First-principles data

Formula, Symmetry, Theory, Result
PtPdS2, Pmna, r2SCAN, field gradient Vzz (S) 3.56 ×10²¹ V/m²; field gradient's asymmetry (S) 0.03; quadrupole coupling size (S) 5.97 MHz; highest NQR line (S) 2.99 MHz
Sn3Ir2RhY3, P-62m, r2SCAN, field gradient Vzz (Y) 4.20 ×10²¹ V/m²; field gradient's asymmetry (Y) 0.71; field gradient Vzz (Rh) 8.08 ×10²¹ V/m²; field gradient's asymmetry (Rh) 0.00; field gradient Vzz (Sn) -5.92 ×10²¹ V/m²; field gradient's asymmetry (Sn) 0.54
MgNb2O6 (magnesium niobate), P2_1/c, r2SCAN, field gradient Vzz (Mg) -1.78 ×10²¹ V/m²; field gradient's asymmetry (Mg) 0.80; quadrupole coupling size (Mg) 8.55 MHz; highest NQR line (Mg) 2.34 MHz; field gradient Vzz (Nb) -7.96 ×10²¹ V/m²; field gradient's asymmetry (Nb) 0.80
Mn3GeN, I4/mcm, r2SCAN, field gradient Vzz (Ge) -0.26 ×10²¹ V/m²; field gradient's asymmetry (Ge) 0.00; quadrupole coupling size (Ge) 1.24 MHz; highest NQR line (Ge) 0.206 MHz; field gradient Vzz (N) 0.24 ×10²¹ V/m²; field gradient's asymmetry (N) 0.00
WN, Pm-3m, r2SCAN, field gradient Vzz (W) 2.41 ×10²¹ V/m²; field gradient's asymmetry (W) 0.00; field gradient Vzz (N) 0.30 ×10²¹ V/m²; field gradient's asymmetry (N) 0.00; quadrupole coupling size (N) 0.147 MHz; highest NQR line (N) 0.111 MHz
Ti6CuSb2, P-62m, r2SCAN, field gradient Vzz (Cu) 0.55 ×10²¹ V/m²; field gradient's asymmetry (Cu) 0.14; quadrupole coupling size (Cu) 2.92 MHz; highest NQR line (Cu) 1.47 MHz; field gradient Vzz (Sb) 6.32 ×10²¹ V/m²; field gradient's asymmetry (Sb) 0.00
SnNi5Sb, P4/mmm, r2SCAN, field gradient Vzz (Sn) -3.70 ×10²¹ V/m²; field gradient's asymmetry (Sn) 0.00; field gradient Vzz (Sb) -3.83 ×10²¹ V/m²; field gradient's asymmetry (Sb) 0.00; quadrupole coupling size (Sb) 50.2 MHz; highest NQR line (Sb) 15.1 MHz
Co2LaGe2, P4/nmm, r2SCAN, field gradient Vzz (La) 3.65 ×10²¹ V/m²; field gradient's asymmetry (La) 0.04; quadrupole coupling size (La) 18.2 MHz; highest NQR line (La) 3.89 MHz
Ce8C3O4N, R-3m, r2SCAN, field gradient Vzz (C) -0.05 ×10²¹ V/m²; field gradient's asymmetry (C) 0.80; field gradient Vzz (N) 0.12 ×10²¹ V/m²; field gradient's asymmetry (N) 0.17; quadrupole coupling size (N) 0.060 MHz; highest NQR line (N) 0.048 MHz
CeTl3Sb2Se6, C2/m, r2SCAN+rVV10, field gradient Vzz (Sb) -2.07 ×10²¹ V/m²; field gradient's asymmetry (Sb) 0.26; quadrupole coupling size (Sb) 27.2 MHz; highest NQR line (Sb) 8.05 MHz
La7Sb, Fm-3m, r2SCAN, field gradient Vzz (Sb) 0.00 ×10²¹ V/m²
Au2TiHf, P4mm, r2SCAN, field gradient Vzz (Hf) 8.27 ×10²¹ V/m²; field gradient's asymmetry (Hf) 0.00; quadrupole coupling size (Hf) 674 MHz; highest NQR line (Hf) 144 MHz; field gradient Vzz (Ti) 2.09 ×10²¹ V/m²; field gradient's asymmetry (Ti) 0.00
Mg2Na3SbO6, C2/m, r2SCAN, field gradient Vzz (Mg) 0.80 ×10²¹ V/m²; field gradient's asymmetry (Mg) 0.04; quadrupole coupling size (Mg) 3.86 MHz; highest NQR line (Mg) 1.16 MHz; field gradient Vzz (Sb) 2.96 ×10²¹ V/m²; field gradient's asymmetry (Sb) 0.35
WScO4, Cmmm, r2SCAN+U, field gradient Vzz (Sc) 2.02 ×10²¹ V/m²; field gradient's asymmetry (Sc) 0.10; quadrupole coupling size (Sc) 10.7 MHz; highest NQR line (Sc) 2.30 MHz; field gradient Vzz (W) 18.4 ×10²¹ V/m²; field gradient's asymmetry (W) 0.01
IrSc3O, Pm-3m, r2SCAN, field gradient Vzz (Sc) -1.58 ×10²¹ V/m²; field gradient's asymmetry (Sc) 0.00; quadrupole coupling size (Sc) 8.39 MHz; highest NQR line (Sc) 1.80 MHz; field gradient Vzz (Ir) 0.00 ×10²¹ V/m²; field gradient Vzz (O) 0.00 ×10²¹ V/m²
SrCa2V2O8, R-3, r2SCAN, field gradient Vzz (Sr) -11.3 ×10²¹ V/m²; field gradient's asymmetry (Sr) 0.00; quadrupole coupling size (Sr) 83.0 MHz; highest NQR line (Sr) 13.8 MHz; field gradient Vzz (Ca) -2.19 ×10²¹ V/m²; field gradient's asymmetry (Ca) 0.00
Ir4HfLa2Ge3, P-4m2, r2SCAN, field gradient Vzz (La) 6.06 ×10²¹ V/m²; field gradient's asymmetry (La) 0.56; quadrupole coupling size (La) 30.2 MHz; highest NQR line (La) 6.26 MHz; field gradient's asymmetry (Hf) 0.00
AlBa3O, Pm-3m, r2SCAN+rVV10, field gradient Vzz (Ba) -14.8 ×10²¹ V/m²; field gradient's asymmetry (Ba) 0.00; quadrupole coupling size (Ba) 84.3 MHz; highest NQR line (Ba) 42.1 MHz; field gradient Vzz (Al) 0.00 ×10²¹ V/m²; field gradient Vzz (O) 0.00 ×10²¹ V/m²
GaZnBa2, P2_1/m, r2SCAN, field gradient Vzz (Zn) -7.47 ×10²¹ V/m²; field gradient's asymmetry (Zn) 0.35; quadrupole coupling size (Zn) 22.0 MHz; highest NQR line (Zn) 6.46 MHz; field gradient Vzz (Ga) 5.49 ×10²¹ V/m²; field gradient's asymmetry (Ga) 0.84
YAsS, Pnma, r2SCAN, field gradient Vzz (Y) 1.72 ×10²¹ V/m²; field gradient's asymmetry (Y) 0.36; field gradient Vzz (As) -29.8 ×10²¹ V/m²; field gradient's asymmetry (As) 0.21; quadrupole coupling size (As) 224 MHz; highest NQR line (As) 113 MHz
FeB3F12, P6_3/m, r2SCAN+U+rVV10, field gradient Vzz (Fe) -5.30 ×10²¹ V/m²; field gradient's asymmetry (Fe) 0.00; field gradient Vzz (B) -1.37 ×10²¹ V/m²; field gradient's asymmetry (B) 0.58; quadrupole coupling size (B) 1.35 MHz; highest NQR line (B) 0.710 MHz
Sr3Ag2O5, Immm, r2SCAN, field gradient Vzz (Ag) 14.5 ×10²¹ V/m²; field gradient's asymmetry (Ag) 0.07
BaRuAsF, P4/nmm, r2SCAN, field gradient Vzz (F) 1.26 ×10²¹ V/m²; field gradient's asymmetry (F) 0.00
CH3OSCl, P2_1/c, r2SCAN+rVV10, field gradient Vzz (C) 2.48 ×10²¹ V/m²; field gradient's asymmetry (C) 0.04; field gradient Vzz (O) 12.5 ×10²¹ V/m²; field gradient's asymmetry (O) 0.96; quadrupole coupling size (O) 7.75 MHz; highest NQR line (O) 2.07 MHz